DFT results

Sc4Bi3Se (space group R-3m); Meep, on r2SCAN; wire-grid extinction ratio at 248 nm 29.4 dB; wire-grid transmittance at 248 nm 45 %
Mg1 N3 V2 (space group P6_3/mcm, #193); Meep, on r2SCAN; wire-grid extinction ratio at 248 nm 40.6 dB; wire-grid transmittance at 248 nm 42 %